crystal; space group; theory; remark; result
KZnAs; No. 187; r2SCAN and r2SCAN+rVV10; signs depend on the cell's orientation; electronic part of the linear electro-optic coefficient r22 -4.03 pm/V
ABBF (NH4Be2(BO3)F2); No. 146; r2SCAN and r2SCAN+rVV10; signs depend on the cell's orientation; "electronic part of the linear electro-optic coefficient r33 0.08 pm/V; electronic part of the linear electro-optic coefficient r22 -0.09 pm/V; electronic part of the linear electro-optic coefficient r11 0.43 pm/V; electronic part of the linear electro-optic coefficient r51 0.04 pm/V; electronic part of the linear electro-optic coefficient r13 0.04 pm/V; electronic part of the linear electro-optic coefficient r41 0.00 pm/V"
Nb2Co2AlSb; I-42d; r²SCAN; signs depend on the cell's orientation; "electronic part of the linear electro-optic coefficient r63 1.05 pm/V; electronic part of the linear electro-optic coefficient r41 1.04 pm/V"
B2AsP; P-4m2; r²SCAN; signs depend on the cell's orientation; "electronic part of the linear electro-optic coefficient r13 0.47 pm/V; electronic part of the linear electro-optic coefficient r51 0.46 pm/V"
LiAsSe2; No. 9; r²SCAN; signs depend on the cell's orientation; "electronic part of the linear electro-optic coefficient r33 -9.61 pm/V; electronic part of the linear electro-optic coefficient r23 1.19 pm/V; electronic part of the linear electro-optic coefficient r31 4.08 pm/V; electronic part of the linear electro-optic coefficient r51 -4.60 pm/V; electronic part of the linear electro-optic coefficient r53 3.90 pm/V; electronic part of the linear electro-optic coefficient r13 -4.13 pm/V"